First-principles data

Formula  Space group  Functional  Result
AlPd8Ge2  Immm, #71  DFT (r2SCAN)  4p orbital population per Ge atom (occupied states) 2.7; Ge 4p-band center vs. E_F (occupied states) -4.23 eV
MgPmRbBr6  P-31c, #163  r2SCAN+rVV10  4p orbital population per Rb atom (occupied states) 6.0; VBM-referenced center of mass of the occupied Rb 4p partial DOS -8.71 eV; 5d orbital population per Pm atom (occupied states) 1.7; 4p orbital population per Br atom (occupied states) 5.6; VBM-referenced center of mass of the occupied Br 4p partial DOS -0.97 eV
MgV2Te2O10  P-1  DFT (r2SCAN)  2p orbital population per O atom (occupied states) 4.9; VBM-referenced center of mass of the occupied O 2p partial DOS -2.82 eV
Sc2Si  Pnma, #62  DFT (r2SCAN)  3d orbital population per Sc atom (occupied states) 1.9; Sc 3d-band center vs. E_F (occupied states) -1.77 eV; 3p orbital population per Si atom (occupied states) 3.5; Si 3p-band center vs. E_F (occupied states) -2.58 eV
InPt2La2  Cmmm, #65  DFT (r2SCAN)  5s orbital population per In atom (occupied states) 1.3; In 5s-band center vs. E_F (occupied states) -5.45 eV; 5p orbital population per In atom (occupied states) 2.0; In 5p-band center vs. E_F (occupied states) -1.77 eV
Zr6CP2  C2/m, #12  DFT (r2SCAN)  4d orbital population per Zr atom (occupied states) 3.1; Zr 4d-band center vs. E_F (occupied states) -2.05 eV; 2p orbital population per C atom (occupied states) 3.3; C 2p-band center vs. E_F (occupied states) -3.22 eV; 3p orbital population per P atom (occupied states) 3.7; P 3p-band center vs. E_F (occupied states) -4.01 eV
GaRh5La2B2  P4/mbm, #127  DFT (r2SCAN)  5d orbital population per La atom (occupied states) 2.2; La 5d-band center vs. E_F (occupied states) -3.52 eV; 4f orbital population per La atom (occupied states) 0.3; La 4f-band center vs. E_F (occupied states) -2.50 eV; 4d orbital population per Rh atom (occupied states) 8.2; Rh 4d-band center vs. E_F (occupied states) -2.84 eV
Ir3HfB4  P6_3/m, #176  DFT (r2SCAN)  5d orbital population per Hf atom (occupied states) 3.0; Hf 5d-band center vs. E_F (occupied states) -4.84 eV; 5d orbital population per Ir atom (occupied states) 7.7; Ir 5d-band center vs. E_F (occupied states) -4.66 eV; 2p orbital population per B atom (occupied states) 2.5; B 2p-band center vs. E_F (occupied states) -5.89 eV
RhMnLa2O6  C2/m, #12  r2SCAN+U  5d orbital population per La atom (occupied states) 1.1; VBM-referenced center of mass of the occupied La 5d partial DOS -4.03 eV; 4f orbital population per La atom (occupied states) 0.2; VBM-referenced center of mass of the occupied La 4f partial DOS -3.04 eV; 3d orbital population per Mn atom (occupied states) 4.9; VBM-referenced center of mass of the occupied Mn 3d partial DOS -4.14 eV
AlNSCl3  P2_1/c, #14  r2SCAN+rVV10  3p orbital population per Cl atom (occupied states) 5.5; VBM-referenced center of mass of the occupied Cl 3p partial DOS -1.30 eV
Cu2CoFe3P6O24  P1, #1  r2SCAN+U  3d orbital population per Cu atom (occupied states) 9.1; Cu 3d-band center vs. E_F (occupied states) -3.55 eV; 3d orbital population per Co atom (occupied states) 6.7; Co 3d-band center vs. E_F (occupied states) -4.83 eV; 3d orbital population per Fe atom (occupied states) 5.6; Fe 3d-band center vs. E_F (occupied states) -5.81 eV
KCN5O3  P2/c, #13  DFT (r2SCAN)  3p orbital population per K atom (occupied states) 6.0; VBM-referenced center of mass of the occupied K 3p partial DOS -12.12 eV; 2p orbital population per C atom (occupied states) 2.0; VBM-referenced center of mass of the occupied C 2p partial DOS -6.37 eV; 2p orbital population per N atom (occupied states) 2.8; VBM-referenced center of mass of the occupied N 2p partial DOS -5.54 eV
UCa2Tl3Se6  C2/m, #12  r2SCAN+rVV10  4p orbital population per Se atom (occupied states) 4.7; VBM-referenced center of mass of the occupied Se 4p partial DOS -1.81 eV
Ba3Ga3TaSi2O14  P321  DFT (r2SCAN)  5d orbital population per Ta atom (occupied states) 2.3; VBM-referenced center of mass of the occupied Ta 5d partial DOS -3.13 eV; 3p orbital population per Si atom (occupied states) 0.9; VBM-referenced center of mass of the occupied Si 3p partial DOS -3.59 eV; 2p orbital population per O atom (occupied states) 5.1; VBM-referenced center of mass of the occupied O 2p partial DOS -1.95 eV
GaIn2MgBa  I-4m2, #119  DFT (r2SCAN)  4s orbital population per Ga atom (occupied states) 1.2; Ga 4s-band center vs. E_F (occupied states) -6.19 eV; 4p orbital population per Ga atom (occupied states) 2.4; Ga 4p-band center vs. E_F (occupied states) -2.70 eV
ZnHgCs2F6  Fm-3m, #225  DFT (r2SCAN)  2p orbital population per F atom (occupied states) 5.8; VBM-referenced center of mass of the occupied F 2p partial DOS -2.31 eV
Sr2Ga3Ge  Pmm2  DFT (r2SCAN)  4s orbital population per Ga atom (occupied states) 1.1; Ga 4s-band center vs. E_F (occupied states) -6.94 eV; 4p orbital population per Ga atom (occupied states) 2.6; Ga 4p-band center vs. E_F (occupied states) -2.60 eV; 4s orbital population per Ge atom (occupied states) 1.3; Ge 4s-band center vs. E_F (occupied states) -8.99 eV
Pd4YLa  Cmcm, #63  DFT (r2SCAN)  4d orbital population per Pd atom (occupied states) 9.3; Pd 4d-band center vs. E_F (occupied states) -3.21 eV
Ag2BaBSe4  I-42m, #121  DFT (r2SCAN)  4d orbital population per Ag atom (occupied states) 9.8; Ag 4d-band center vs. E_F (occupied states) -3.87 eV; 5p orbital population per Ba atom (occupied states) 6.0; Ba 5p-band center vs. E_F (occupied states) -12.63 eV; 2p orbital population per B atom (occupied states) 2.3; 4p orbital population per Se atom (occupied states) 4.7
KYbSiS4  P21  DFT (r2SCAN)  3p orbital population per S atom (occupied states) 4.7; VBM-referenced center of mass of the occupied S 3p partial DOS -1.82 eV
La3Pd4Ge2  C2/m  DFT (r2SCAN)  5d orbital population per La atom (occupied states) 1.9; La 5d-band center vs. E_F (occupied states) -2.29 eV; 4f orbital population per La atom (occupied states) 0.2; La 4f-band center vs. E_F (occupied states) -1.77 eV; 4d orbital population per Pd atom (occupied states) 9.3; Pd 4d-band center vs. E_F (occupied states) -3.13 eV
BaB4O6F2  P21/c  DFT (r2SCAN)  5p orbital population per Ba atom (occupied states) 5.9; VBM-referenced center of mass of the occupied Ba 5p partial DOS -9.50 eV; 2p orbital population per B atom (occupied states) 1.0; VBM-referenced center of mass of the occupied B 2p partial DOS -4.85 eV; 2p orbital population per O atom (occupied states) 5.0; VBM-referenced center of mass of the occupied O 2p partial DOS -2.64 eV
TcKF5  C2/c, #15  DFT (r2SCAN)  3p orbital population per K atom (occupied states) 6.0; VBM-referenced center of mass of the occupied K 3p partial DOS -11.46 eV; 4d orbital population per Tc atom (occupied states) 4.5; VBM-referenced center of mass of the occupied Tc 4d partial DOS -3.55 eV; 2p orbital population per F atom (occupied states) 5.6; VBM-referenced center of mass of the occupied F 2p partial DOS -4.28 eV
cesium chlorochromate  Pnma, #62  DFT (r2SCAN)  2p orbital population per O atom (occupied states) 4.6; VBM-referenced center of mass of the occupied O 2p partial DOS -1.81 eV
Sn2IrRuSr  P4/nmm, #129  DFT (r2SCAN)  5p orbital population per Sn atom (occupied states) 2.7; Sn 5p-band center vs. E_F (occupied states) -3.10 eV
Ce2LaK3Se6  C2/m, #12  r2SCAN+rVV10  3p orbital population per K atom (occupied states) 6.0; VBM-referenced center of mass of the occupied K 3p partial DOS -14.29 eV; 5d orbital population per La atom (occupied states) 1.7; 4f orbital population per La atom (occupied states) 0.2; VBM-referenced center of mass of the occupied La 4f partial DOS -2.08 eV; 5d orbital population per Ce atom (occupied states) 1.7
ZnIrRuHf  F-43m, #216  DFT (r2SCAN)  5d orbital population per Hf atom (occupied states) 3.0; Hf 5d-band center vs. E_F (occupied states) -2.79 eV; 4d orbital population per Ru atom (occupied states) 7.6; Ru 4d-band center vs. E_F (occupied states) -1.76 eV; 5d orbital population per Ir atom (occupied states) 8.1; Ir 5d-band center vs. E_F (occupied states) -2.63 eV
Zn5NbZr6  Immm, #71  DFT (r2SCAN)  4d orbital population per Zr atom (occupied states) 3.4; Zr 4d-band center vs. E_F (occupied states) -1.48 eV; 4d orbital population per Nb atom (occupied states) 4.6; Nb 4d-band center vs. E_F (occupied states) -1.10 eV; 3d orbital population per Zn atom (occupied states) 9.9; Zn 3d-band center vs. E_F (occupied states) -7.07 eV
MnSc2O4  Fd-3m  r2SCAN+U  3d orbital population per Mn atom (occupied states) 5.2; VBM-referenced center of mass of the occupied Mn 3d partial DOS -1.90 eV; 3d orbital population per Sc atom (occupied states) 1.2; VBM-referenced center of mass of the occupied Sc 3d partial DOS -3.07 eV; 2p orbital population per O atom (occupied states) 5.1; VBM-referenced center of mass of the occupied O 2p partial DOS -2.67 eV
RbIrTe2  R-3m  r2SCAN+rVV10  4p orbital population per Rb atom (occupied states) 6.0; VBM-referenced center of mass of the occupied Rb 4p partial DOS -12.26 eV; 5d orbital population per Ir atom (occupied states) 8.1; VBM-referenced center of mass of the occupied Ir 5d partial DOS -2.42 eV; 5s orbital population per Te atom (occupied states) 1.8; VBM-referenced center of mass of the occupied Te 5s partial DOS -11.40 eV
InNi6Mg5  Cmmm, #65  DFT (r2SCAN)  3d orbital population per Ni atom (occupied states) 9.1; Ni 3d-band center vs. E_F (occupied states) -1.79 eV; 5s orbital population per In atom (occupied states) 1.4; In 5s-band center vs. E_F (occupied states) -6.60 eV; 5p orbital population per In atom (occupied states) 3.1; In 5p-band center vs. E_F (occupied states) -3.50 eV
Cu2Nb3Ti2  C2/m, #12  DFT (r2SCAN)  3d orbital population per Ti atom (occupied states) 2.9; Ti 3d-band center vs. E_F (occupied states) -1.44 eV; 4d orbital population per Nb atom (occupied states) 4.4; Nb 4d-band center vs. E_F (occupied states) -1.76 eV; 3d orbital population per Cu atom (occupied states) 9.6; Cu 3d-band center vs. E_F (occupied states) -3.39 eV